Computed values

LDA gives YCoC₆N₆ (P6₃/mmc) a shear modulus of 16 GPa and a Young's modulus of 45 GPa.

r²SCAN+rVV10 gives C₁₄H₁₅ClHg₂I₂N₂OS (P-1) an electrons per atom (filled shells, C 2p) of 2.9, a band centre from the valence band top (filled shells, C 2p) of -4.89 eV, an electrons per atom (filled shells, O 2p) of 4.9, a band centre from the valence band top (filled shells, O 2p) of -2.76 eV, an electrons per atom (filled shells, S 3p) of 2.7 and a band centre from the valence band top (filled shells, S 3p) of -4.49 eV.

Experimentally, Ti(H2PO4)(PO4) (α) has a density of 2.44 g/cm³. r²SCAN+rVV10 predicts that Ti(H2PO4)(PO4) (P21/c) has an energy above hull of 9 meV/atom, a cohesive energy of 5.38 eV/atom and a density of 2.67 g/cm³.

r2SCAN predicts that the (100) surface of Ga2AlN3 (Imm2) (ending in Ga2AlN3 over Ga2AlN3, from the bulk band edges) has a surface electron affinity of 3.19 eV.

HSE06 predicts that H substituting for N (site 1 of 2) in Ta3CN2 (P-6m2) (1 in 16) has a density of states within about 0.4 eV of the Fermi level of 0.235 states/eV per atom.

MACE-MPA-0 (machine-learned potential) gives Cu₂BaP₄ (Fddd) a volume of 21.3 Å³/atom.

r2SCAN gives MgRhPdGe (F-43m) a plasma frequency of 5.74 eV, a rms Fermi velocity of 5.33 ×10⁵ m/s and a resistivity times mean free path of 8.64 ×10⁻¹⁶ Ω m².

r2SCAN predicts that MoScGe (P4/nmm) has a plasma frequency of 4.16 eV, a rms Fermi velocity of 3.98 ×10⁵ m/s, a resistivity times mean free path of 14.0 ×10⁻¹⁶ Ω m², a lowest plasma frequency of 3.32 eV, a highest plasma frequency of 4.52 eV and a resistivity times mean free path along best axis of 12.4 ×10⁻¹⁶ Ω m².

PBEsol+DMFT gives Ni3In (Pm-3m) (+5.4% shear strain between [110] and [001]) a largest lasting moment of a d shell in the paramagnet of 0.199 μB, a largest instantaneous moment of a d shell of 0.999 μB and a mass enhancement of the quasiparticles of 1.887.

r2SCAN predicts that RhMo₃V₄ (Pmmm) has a width of hyperbolic range of 0.00 eV and a mean interband ε2 from 800 to 2500 nm of 71.

MACE-MPA-0 (machine-learned potential) predicts that ZrGeO₄ (Cmmm) has a lowest optical phonon at the zone centre (negative if imaginary) of 134.6 cm⁻¹.

HSEsol gives chalcopyrite SnBeAs₂ a net magnetic moment of 0.00 μB/atom.

r2SCAN predicts that Nb₃MgBi₆O₁₈ (P1) has an energy above hull of 24 meV/atom, a cohesive energy of 5.09 eV/atom, a density of 7.90 g/cm³ and a formation energy with spin-orbit coupling of -1.921 eV/atom.

r2SCAN predicts that IrY₂Si (Amm2) has an elastic constant (C44) of 42.1 GPa, an elastic constant (C55) of 37.8 GPa and an elastic constant (C66) of 47.6 GPa.

r2SCAN predicts that Sr3Ti2O5F4 (I4/mmm) has a gap slope with pressure of 17.1 meV/GPa, a calculated gap slope with log volume of -1.94 eV, a calculated least direct gap slope with log volume of -1.63 eV and a hydrostatic bulk modulus of 113 GPa.

HSE06 predicts that delta-InNi has a calculated band gap of 0.00 eV.

r²SCAN with HSE06 band edges gives F_S in Zn₂HgS₃ (Fdd2) (site 16b at 0.02 0.42 0.62, in the growth that favours it most) a formation energy with Fermi level at valence band top (charge +1) of -0.44 eV, a formation energy with Fermi level at valence band top (charge 0) of 1.45 eV and a formation energy with Fermi level at valence band top (charge -1) of 2.57 eV.

r2SCAN gives RhMnHf₂ (P4/mmm) (-0.8% uniaxial strain along [110]) a density of states within about 0.2 eV of the Fermi level of 0.251 states/eV per atom, a mean Fermi velocity of 4.365 10⁵ m/s, an energy relative to the unstrained cell of 0.684 meV/atom and a uniaxial stress, positive in tension of -1.675 GPa.

HSE06 predicts that the (110) surface plane of Heusler SnTiRu₂ (Fm-3m) (outermost layer SnTiRu2, subsurface SnTiRu2, from the bulk band edges) has a surface electron affinity of 3.23 eV.

r²SCAN+U predicts that Pu₃BaCs₄O₁₂ (R-3) has an electrons per atom (filled shells, Pu 5f) of 4.8, a band centre from the valence band top (filled shells, Pu 5f) of -2.03 eV, an electrons per atom (filled shells, O 2p) of 4.6 and a band centre from the valence band top (filled shells, O 2p) of -2.44 eV.

r2SCAN predicts that V₂Cd₂O₇ (P-1) has an elastic constant (C11) of 187 GPa, an elastic constant (C12) of 89.1 GPa, an elastic constant (C13) of 98.5 GPa, an elastic constant (C22) of 186 GPa, an elastic constant (C23) of 72.0 GPa and an elastic constant (C33) of 140 GPa.

HSE06 + spin-orbit coupling predicts that CB electrons in LiUO₂(AsO₄)·4H₂O (P4/n) (remark: The electrons are so heavy that they may hop rather than move in bands, which the calculation assumes) has a highest power factor over relaxation time (300 K) of 0.55 ×10¹⁰ W/(m K² s), a highest power factor over relaxation time (600 K) of 0.54 ×10¹⁰ W/(m K² s) and a highest power factor over relaxation time (900 K) of 0.48 ×10¹⁰ W/(m K² s).

r2SCAN gives TiOBr (Pmmn) a formation energy of -2.40 eV/atom.

r²SCAN+rVV10 with HSE06 band edges predicts that Fe on Cd's site in Cd2SeS (P-4m2) has a zero phonon line (hole capture at charge 0) of 0.94 eV, a relaxation energy (hole capture at charge 0) of 0.24 eV, a mean phonon energy (hole capture at charge 0) of 28 meV, a lower bound on the Huang Rhys factor (hole capture at charge 0) of 8.4, a classical barrier to nonradiative capture (hole capture at charge 0) of 0.52 eV and an emission peak if radiative (hole capture at charge 0) of 0.70 eV.